We ran DFT-r2SCAN on BaO (P6_3/mmc, no. 194) and found that its unit cell volume is 99.48 Å³, its number of formula units Z is 2 and its volume per atom is 24.87 Å³.

We ran r²SCAN+U+rVV10 on MnGaIBr4 (P-1) and found that its volume of the conventional unit cell (14 atoms) is 450.9 Å³.

When Sc5Hf5Ge6 (Amm2, no. 38) is calculated with r²SCAN+rVV10, the unit cell volume is 608.3 Å³ and the number of formula units Z is 2.

We ran MACE-MPA-0 (machine-learned potential) on Ga3PO7 (R3m, no. 160) and found that its cell volume (hexagonal axes, Z = 3) is 378.0 Å³.